Calculated properties

crystal & space group & method & electron effective mass along [100] [m_e] & electron effective mass along [001] [m_e] & electron effective mass m$_e$* along the b direction [m_e] \\
\hline
SrCaHf2O6 & Imm2 & r2SCAN meta-GGA & 0.48 & 0.58 & 1.9 \\